Calculated properties

C7H20Cl3CoN4O5 (space group Pc) by r²SCAN+rVV10 -> energy above hull 350 meV/atom, cohesive energy 3.94 eV/atom, density 1.93 g/cm³
LuNi2Be3 (space group P6/mmm) by r2SCAN meta-GGA -> nearest neighbours (Ni–Be) 2.26 Å, nearest neighbours (Lu–Ni) 2.74 Å
F-43m InSb(111)A on I41/amd NbBO4(110) by r²SCAN+rVV10 with HSE06 band edges -> valence offset (film less substrate) 4.08 eV, conduction offset (film less substrate) -0.13 eV
K2UBr5 (space group Pnma) by r²SCAN+U -> site moments (U) 2.80 μB
BPN2 (space group Pmn21) by r2SCAN meta-GGA -> bulk modulus 198 GPa
InSb4Te7 (space group P-3m1) by r²SCAN+rVV10 -> volume 32.3 Å³/atom
beta-K2SO4-type caesium tetrachlorozincate by HSE06 hybrid DFT -> calculated band gap 6.17 eV
HfFe6Ge6-type LuV6Sn6 by r2SCAN meta-GGA -> nearest neighbours (V–V) 2.73 Å, nearest neighbours (V–Sn) 2.77 Å, nearest neighbours (Lu–Sn) 3.01 Å